Simulation summary

Q: What does r2SCAN meta-GGA give for half-Heusler UPtSn?
A: The interband ε2 (0.5 eV) is 14, the interband ε2 (0.75 eV) is 24, the interband ε2 (1 eV) is 19, the interband ε2 (1.25 eV) is 13, the interband ε2 (1.5 eV) is 14 and the interband ε2 (2 eV) is 19.

Q: What does r2SCAN meta-GGA give for La4Pt3Au (Pmm2, orthorhombic)?
A: The mean Bader charge (La) is 1.51 e, the mean Bader charge (Pt) is -1.56 e and the mean Bader charge (Au) is -1.36 e.